Calculations on LaMo4O16Rb5 (P2/m, no. 10) with r2SCAN shifted to the HSE06 gap yield a photon energy at which the direct absorption coefficient reaches 1 μm⁻¹ of 5.56 eV, a computed absorption threshold measured from the band-gap energy of 0.15 eV, a photon energy at which the direct absorption coefficient reaches 10 μm⁻¹ of 5.89 eV, an absorption coefficient at 589 nm from direct transitions of 0.00 per μm and a theoretical maximum power conversion efficiency of a 0.5 μm thick solar cell from direct absorption of 0.0 %.
With r2SCAN+rVV10 shifted to the HSE06 gap, we obtain for C8H4N2S2 (P21/c, no. 14) a photon energy at which the direct absorption coefficient reaches 1 μm⁻¹ of 3.74 eV, a computed absorption threshold measured from the band-gap energy of 0.01 eV, a photon energy at which the direct absorption coefficient reaches 10 μm⁻¹ of 3.79 eV, an absorption coefficient at 589 nm from direct transitions of 0.00 per μm and a theoretical maximum power conversion efficiency of a 0.5 μm thick solar cell from direct absorption of 0.4 %.
With r2SCAN+rVV10 shifted to the HSE06 gap, we obtain for C10H8N8 (P-1, no. 2) a photon energy at which the direct absorption coefficient reaches 1 μm⁻¹ of 3.70 eV, a computed absorption threshold measured from the band-gap energy of 0.05 eV, a photon energy at which the direct absorption coefficient reaches 10 μm⁻¹ of 3.77 eV, an absorption coefficient at 589 nm from direct transitions of 0.00 per μm and a theoretical maximum power conversion efficiency of a 0.5 μm thick solar cell from direct absorption of 0.6 %.
Calculations on C20H15OPS2 (P-1, no. 2) with r2SCAN+rVV10 shifted to the HSE06 gap yield a photon energy at which the direct absorption coefficient reaches 1 μm⁻¹ of 3.15 eV, a computed absorption threshold measured from the band-gap energy of 0.22 eV, a photon energy at which the direct absorption coefficient reaches 10 μm⁻¹ of 3.32 eV, an absorption coefficient at 589 nm from direct transitions of 0.00 per μm and a theoretical maximum power conversion efficiency of a 0.5 μm thick solar cell from direct absorption of 3.6 %.
With r2SCAN+rVV10 shifted to the HSE06 gap, we obtain for C12H16N2O4 (P21/c, no. 14) a photon energy at which the direct absorption coefficient reaches 1 μm⁻¹ of 4.38 eV, a computed absorption threshold measured from the band-gap energy of 0.01 eV, a photon energy at which the direct absorption coefficient reaches 10 μm⁻¹ of 4.47 eV, an absorption coefficient at 589 nm from direct transitions of 0.00 per μm and a theoretical maximum power conversion efficiency of a 0.5 μm thick solar cell from direct absorption of 0.0 %.
Calculations on CoHfBr6 (P-31c) with r2SCAN+U+rVV10 shifted to the HSE06 gap yield a photon energy at which the direct absorption coefficient reaches 1 μm⁻¹ of 3.67 eV, a computed absorption threshold measured from the band-gap energy of 0.07 eV, a photon energy at which the direct absorption coefficient reaches 10 μm⁻¹ of 4.33 eV, an absorption coefficient at 589 nm from direct transitions of 0.00 per μm and a theoretical maximum power conversion efficiency of a 0.5 μm thick solar cell from direct absorption of 0.6 %.
With r2SCAN+rVV10 shifted to the HSE06 gap, we obtain for Cs3S6Tm2Y (C2/m, no. 12) (remark: 4f levels left out) a photon energy at which the direct absorption coefficient reaches 1 μm⁻¹ of 3.67 eV, a computed absorption threshold measured from the band-gap energy of 0.64 eV, a photon energy at which the direct absorption coefficient reaches 10 μm⁻¹ of 3.83 eV, an absorption coefficient at 589 nm from direct transitions of 0.00 per μm and a theoretical maximum power conversion efficiency of a 0.5 μm thick solar cell from direct absorption of 0.5 %.
With r2SCAN shifted to the HSE06 gap, we obtain for Cs3PuO4(OH)2·3H2O (C2/c, no. 15) a photon energy at which the direct absorption coefficient reaches 1 μm⁻¹ of 4.14 eV, a computed absorption threshold measured from the band-gap energy of 0.31 eV, a photon energy at which the direct absorption coefficient reaches 10 μm⁻¹ of 4.21 eV, an absorption coefficient at 589 nm from direct transitions of 0.00 per μm and a theoretical maximum power conversion efficiency of a 0.5 μm thick solar cell from direct absorption of 0.0 %.